DFT results

HSE06+D3 predicts that GeSe₂ (P4₂/nmc) has a magnetic moment per formula unit of 0.00 μB.

DFT (r2SCAN) gives Mn₂MoF₇ (C2) a magnetic moment per formula unit of 0.00 μB.

DFT (r2SCAN) gives Mg₃ScS₄ (Cmmm) a magnetic moment per formula unit of 0.00 μB.

DFT-PBE gives CaAl₂Ge₂ (P-3m1) a magnetic moment per formula unit of 0.00 μB.

DFT-PBE predicts that NdBi₂O₄Br (P4/mmm) (remark: 4f moments left out) has a magnetic moment per formula unit of 0.00 μB.

PBEsol+SOC predicts that MnIr₃Al₂ (P-3m1) (remark: other calculations of this phase find no net moment) has a magnetic moment per formula unit of 4.01 μB.

hybrid DFT (HSE06) gives BaMnAs₂O₈ (C2/m) (remark: other calculations of this phase find no net moment) a magnetic moment per formula unit of 3.0 μB.

DFT (r2SCAN) gives CaAs₂Se₄ (P2₁/c) a magnetic moment per formula unit of 0.00 μB.